Formula, Symmetry, Theory, Remark, Result
Ag8SF6, R-3, r2SCAN meta-GGA, -, "volume of the conventional unit cell (hexagonal axes, 45 atoms) 716.4 Å³"
Ti5NbC3, #157, HSEsol, -, cell volume V (Z = 1) 116.0 Å³
K2NaNb3O9, P3m1, MACE-MPA-0+D3(BJ) (machine-learned potential), -, volume of the unit cell 197.8 Å³; number of formula units Z 1
AuCuIn4, P4/mmm, MACE-MPA-0 (machine-learned potential), -, cell volume V (6 atoms) 140.8 Å³
TaV2MoO6, #146, GGA-PBEsol, doubtful, "cell volume V (hexagonal axes, Z = 3) 307.9 Å³"
Ag2Ga2SSe3, #156, r²SCAN+D4, -, unit cell volume (8 atoms) 190.7 Å³
ZrTa2Mo6, P-31m, HSE06 hybrid DFT, -, unit cell volume (Z = 1) 148.4 Å³; volume per atom 16.49 Å³
InSc3Ag2, #123, TPSS, -, unit-cell volume (6 atoms) 123.6 Å³
NiSe2, C2/m, GGA-PBEsol, -, cell volume V (Z = 6) 310.0 Å³
GeSi3O8, #47, SevenNet-0 (machine-learned potential), -, unit cell volume 101.4 Å³; number of formula units Z 1
W2S3Se, #156, GFN1-xTB (tight binding), -, unit cell volume 104.6 Å³; number of atoms in the cell 6
CaZrAsPO8, #8, BEEF-vdW, -, unit-cell volume (24 atoms) 343.0 Å³
scandium tantalate, #14, PET-OMAD-S (machine-learned potential), -, volume of the unit cell (12 atoms) 141.5 Å³
ZrFe4Au, F-43m, r2SCAN meta-GGA, -, unit cell volume (24 atoms) 339.6 Å³
OsFeSb3As, Pm, PET-OMat-S (machine-learned potential), -, unit cell volume (6 atoms) 120.2 Å³
BaSrBi2O2S3, #8, GGA-PBEsol, -, unit cell volume (Z = 2) 416.5 Å³; volume per atom 23.14 Å³
Fe3PdC, #221, N12, -, unit-cell volume (Z = 1) 53.60 Å³
FeCoPd, #44, EAM (force field), -, unit cell volume (Z = 2) 75.99 Å³
Pb3Zn3WSi2O12F2, #150, HSE06 hybrid DFT, -, cell volume 335.8 Å³; number of atoms in the cell 23
RbAlIn2Cl6, #146, GGA-PBEsol, -, unit cell volume (hexagonal axes) 892.1 Å³; number of atoms in the cell 30
YAl2C2, #194, r2SCAN meta-GGA, -, cell volume 276.8 Å³; number of formula units Z 4; volume per atom 13.84 Å³
wurtzite ZnO, P63mc, rev-vdW-DF2, -, conventional cell volume (4 atoms) 48.54 Å³
VMoTe4, #10, rVV10, doubtful, unit-cell volume 158.8 Å³; number of atoms in the cell 6; volume per atom 26.47 Å³
6R-CaSi2, R-3m, PET-MAD-S 1.6 (machine-learned potential), -, cell volume V (hexagonal axes) 393.5 Å³; number of formula units Z 6; volume per atom 21.86 Å³